Calculated properties

CuIr₂Ta in No. 139 was studied in r2SCAN, where its mean Bader basin volume (Ta) equals 11.7 Å³, its mean Bader basin volume (Ir) equals 17.8 Å³ and its mean Bader basin volume (Cu) equals 10.6 Å³.